Calculated properties

We ran r2SCAN+rVV10 on D022 VPt₃ (remark: other calculations of this phase find no net moment) and found that its total spin moment is 1.02 μB per formula unit.

When trigonal YAl₂Ge₂ (space group P3̄m1) is calculated with DFT-r2SCAN, the total spin moment is 0.00 μB per formula unit.

We ran DFT-r2SCAN on orthorhombic MgGaAlO₄ (space group Imma) and found that its total spin moment is 0.00 μB per formula unit.

When orthorhombic Co₂RhNi₃Cd₆ (space group Immm) is calculated with v2-sregTM (remark: another spin order may be lower), the total spin moment is 2.91 μB per formula unit.